DFT results

Calculations on MgF2(110) (P42/mnm) covered by AlGaN2(010) (Pmc21) [wurtzite (10-10)] with r2SCAN+rVV10 yield a W_sep of 1.05 J m-2, a shortest interatomic distance across the interface of 1.93 Å and a dipole potential step across the interface of -0.206 eV.